| Compound | Space group | System | Theory | Energy of formation [eV/atom] | measured |
|---|---|---|---|---|---|
| Hf2Al3Ge3 | P-4m2 | - | r²SCAN | -0.33 | - |
| RuCo3Si8 | C2/m, #12 | - | PBE | -0.33 | - |
| anti-Ruddlesden-Popper Sr4P2O | I4/mmm, #139 | - | PBE | -1.56 | - |
| ZnTe | R3m, #160 | - | LDA | -0.42 | ZnTe (F-43m): formation enthalpy -30 kcal/mol (298 K) |
| AlBPSb | P3m1 | - | PBEsol | -0.06 | - |
| Th2Si(P2O7)3 | P-1, #2 | no spin | r²SCAN | -2.79 | - |
| GdLuPd2 | Fm-3m, #225 | - | r²SCAN | -0.86 | - |
| chalcopyrite ZnSnSb2 | - | - | r²SCAN | -0.11 | - |